Computed values

Calculations on NdAlGe (space group I41md) with HSE06 yield a volume of the unit cell of 265.7 Å³, a number of atoms in the cell of 12 and a volume per atom of 22.14 Å³.
With r2SCAN, we obtain for triclinic Cu2HfO4 (space group P-1) a volume of the unit cell of 762.3 Å³, a number of formula units Z of 10 and a volume per atom of 10.89 Å³.
Calculations on monoclinic AlGa3P2As2 (space group Pm) with vdW-DF yield a volume of the unit cell of 188.6 Å³, a number of formula units Z of 1 and a volume per atom of 23.57 Å³.
With PBEsol, we obtain for tetragonal La2Pt4Al3Si (space group P-4m2) a volume of the unit cell of 187.8 Å³ and a number of atoms in the cell of 10.
With PET-MAD-S 1.6 (machine-learned potential), we obtain for trigonal GaAlAsSb (space group P3m1) a volume of the unit cell of 103.4 Å³ and a number of formula units Z of 1.
Calculations on monoclinic ordered Cs0.6Na0.2Li0.2F (space group Cm) with r2SCAN0 yield a volume of the unit cell of 397.2 Å³ and a number of atoms in the cell of 20.
Calculations on orthorhombic RbCuZrS3 (space group Cmcm) with PBE0 yield a volume of the unit cell of 548.2 Å³ and a number of atoms in the cell of 24.
With r2SCAN, we obtain for Cs5Tl9 (space group P-62m) a volume of the unit cell (Z = 3) of 1811 Å³.